DFT results

r²SCAN with HSE06 band edges gives Ga on the Ag site (Ga_{Ag}) in Ag2 Ga2 S3 Te1 (C2, no. 5) (remark: further charges may be stable) a zero phonon line (hole capture at charge 0) of 0.97 eV, a relaxation energy (hole capture at charge 0) of 0.47 eV, a mean phonon energy (hole capture at charge 0) of 18 meV, a lower bound on the Huang Rhys factor (hole capture at charge 0) of 25.5, a classical barrier to nonradiative capture (hole capture at charge 0) of 0.14 eV and an emission peak if radiative (hole capture at charge 0) of 0.51 eV.
r²SCAN with HSE06 band edges gives a Zr atom occupying a Ho lattice site (Zr_{Ho}) in Cs1 Ho1 K2 O8 P2 (P-3m1, no. 164) a zero phonon line (hole capture at charge 0) of 5.10 eV, a relaxation energy (hole capture at charge 0) of 1.11 eV, a mean phonon energy (hole capture at charge 0) of 99 meV, a lower bound on the Huang Rhys factor (hole capture at charge 0) of 11.2 and an emission peak if radiative (hole capture at charge 0) of 3.99 eV.
r²SCAN with HSE06 band edges predicts that the Si vacancy (V_{Si}) in C1 Si1 (P3m1, no. 156) (1b site (1/3, 2/3, 0.2)) has a zero phonon line (hole capture at charge +1) of 1.37 eV, a relaxation energy (hole capture at charge +1) of 0.29 eV, a mean phonon energy (hole capture at charge +1) of 94 meV, a lower bound on the Huang Rhys factor (hole capture at charge +1) of 3.1, a classical barrier to nonradiative capture (hole capture at charge +1) of 0.99 eV and an emission peak if radiative (hole capture at charge +1) of 1.08 eV.
HSE06 predicts that a Mg atom occupying a Si lattice site (Mg_{Si}) in sinoite (Si2ON2) has a zero phonon line (electron capture at charge -1) of 4.73 eV, a relaxation energy (electron capture at charge -1) of 1.13 eV, a mean phonon energy (electron capture at charge -1) of 96 meV, a lower bound on the Huang Rhys factor (electron capture at charge -1) of 11.8, a classical barrier to nonradiative capture (electron capture at charge -1) of 2.86 eV and an emission peak if radiative (electron capture at charge -1) of 3.60 eV.
HSE06 predicts that interstitial Fe in anatase TiO2 (I41/amd) (remark: further charges may be stable) has a zero phonon line (electron capture at charge +4) of 2.44 eV, a relaxation energy (electron capture at charge +4) of 1.11 eV, a mean phonon energy (electron capture at charge +4) of 86 meV, a lower bound on the Huang Rhys factor (electron capture at charge +4) of 12.8, a classical barrier to nonradiative capture (electron capture at charge +4) of 0.40 eV and an emission peak if radiative (electron capture at charge +4) of 1.33 eV.
r²SCAN+rVV10 with HSE06 band edges gives Sb on Al's site in wurtzite AlSb (P63mc) (remark: further charges may be stable) a zero phonon line (electron capture at charge +1) of 0.92 eV, a relaxation energy (electron capture at charge +1) of 0.09 eV, an emission peak if radiative (electron capture at charge +1) of 0.83 eV and an emission width at 300 K (electron capture at charge +1) of 0.16 eV.
r²SCAN with HSE06 band edges predicts that N on Se's site in PtGeSe (Pca21) has a zero phonon line (electron capture at charge 0) of 0.44 eV, a relaxation energy (electron capture at charge 0) of 0.45 eV, a mean phonon energy (electron capture at charge 0) of 24 meV, a lower bound on the Huang Rhys factor (electron capture at charge 0) of 18.6 and a classical barrier to nonradiative capture (electron capture at charge 0) of 0.00 eV.
HSE06 predicts that an As atom occupying a Ge lattice site (As_{Ge}) in cristobalite-like GeSe2 (I-42d, no. 122) has a zero phonon line (electron capture at charge +1) of 1.23 eV, a relaxation energy (electron capture at charge +1) of 0.50 eV, a mean phonon energy (electron capture at charge +1) of 25 meV, a lower bound on the Huang Rhys factor (electron capture at charge +1) of 19.8, a classical barrier to nonradiative capture (electron capture at charge +1) of 0.26 eV and an emission peak if radiative (electron capture at charge +1) of 0.73 eV.
r²SCAN with HSE06 band edges predicts that a Mn atom occupying a Ba lattice site (Mn_{Ba}) in cubic BaF2 (Fm-3m, no. 225) has a zero phonon line (electron capture at charge +1) of 5.09 eV, a relaxation energy (electron capture at charge +1) of 2.60 eV, a mean phonon energy (electron capture at charge +1) of 52 meV, a lower bound on the Huang Rhys factor (electron capture at charge +1) of 49.8 and an emission peak if radiative (electron capture at charge +1) of 2.49 eV.
r²SCAN with HSE06 band edges gives the O vacancy (V_{O}) in Ba1 Cr2 O8 Rb2 (R-3m, no. 166) (on the 6c site with fractional coordinates (0, 0, 0.33)) (remark: further charges may be stable) a zero phonon line (hole capture at charge +1) of 2.79 eV, a relaxation energy (hole capture at charge +1) of 0.75 eV, a mean phonon energy (hole capture at charge +1) of 82 meV, a classical barrier to nonradiative capture (hole capture at charge +1) of 1.38 eV, an emission peak if radiative (hole capture at charge +1) of 2.04 eV and an emission width at 300 K (hole capture at charge +1) of 0.61 eV.
r²SCAN with HSE06 band edges predicts that a Nd atom occupying a Hf lattice site (Nd_{Hf}) in zircon-type HfSiO4 (remark: further charges may be stable) has a zero phonon line (electron capture at charge 0) of 6.42 eV, a relaxation energy (electron capture at charge 0) of 1.06 eV, a mean phonon energy (electron capture at charge 0) of 74 meV, a lower bound on the Huang Rhys factor (electron capture at charge 0) of 14.3, a classical barrier to nonradiative capture (electron capture at charge 0) of 6.80 eV and an emission peak if radiative (electron capture at charge 0) of 5.36 eV.
r²SCAN with HSE06 band edges predicts that a C atom occupying an O lattice site (C_{O}) in La2 O6 S1 (C2/c, no. 15) (8f (0.09, 0.37, 0.79)) (remark: further charges may be stable) has a zero phonon line (hole capture at charge -2) of 3.58 eV, a relaxation energy (hole capture at charge -2) of 1.09 eV, a mean phonon energy (hole capture at charge -2) of 79 meV, a lower bound on the Huang Rhys factor (hole capture at charge -2) of 13.9, a classical barrier to nonradiative capture (hole capture at charge -2) of 1.41 eV and an emission peak if radiative (hole capture at charge -2) of 2.48 eV.
r²SCAN with HSE06 band edges predicts that Cd on the Na site (Cd_{Na}) in Suzuki phase Na6CdCl8 has a zero phonon line (hole capture at charge 0) of 4.43 eV, a relaxation energy (hole capture at charge 0) of 1.57 eV, a mean phonon energy (hole capture at charge 0) of 23 meV, a lower bound on the Huang Rhys factor (hole capture at charge 0) of 67.2, a classical barrier to nonradiative capture (hole capture at charge 0) of 1.29 eV and an emission peak if radiative (hole capture at charge 0) of 2.85 eV.
r²SCAN+rVV10 with HSE06 band edges gives a N atom occupying a S lattice site (N_{S}) in K1 S2 Tb1 (R-3m, no. 166) a zero phonon line (electron capture at charge 0) of 2.33 eV, a relaxation energy (electron capture at charge 0) of 0.70 eV, a mean phonon energy (electron capture at charge 0) of 27 meV, a lower bound on the Huang Rhys factor (electron capture at charge 0) of 26.2, a classical barrier to nonradiative capture (electron capture at charge 0) of 0.96 eV and an emission peak if radiative (electron capture at charge 0) of 1.63 eV.
HSE06 predicts that an Al atom occupying a Si lattice site (Al_{Si}) in Ba2 O8 Si3 (P2_1, no. 4) (at (0.47, 0.53, 0.81), Wyckoff 2a) has a zero phonon line (electron capture at charge 0) of 5.09 eV, a relaxation energy (electron capture at charge 0) of 1.56 eV, a mean phonon energy (electron capture at charge 0) of 61 meV, a lower bound on the Huang Rhys factor (electron capture at charge 0) of 25.6, a classical barrier to nonradiative capture (electron capture at charge 0) of 1.99 eV and an emission peak if radiative (electron capture at charge 0) of 3.53 eV.
r²SCAN with HSE06 band edges predicts that a C atom occupying an O lattice site (C_{O}) in Rh2O3(II)-type Al2O3 (8d site (0.15, 0.39, 0.4)) has a zero phonon line (electron capture at charge +1) of 4.02 eV, a relaxation energy (electron capture at charge +1) of 1.59 eV, a mean phonon energy (electron capture at charge +1) of 91 meV, a classical barrier to nonradiative capture (electron capture at charge +1) of 0.93 eV, an emission peak if radiative (electron capture at charge +1) of 2.43 eV and an emission width at 300 K (electron capture at charge +1) of 0.92 eV.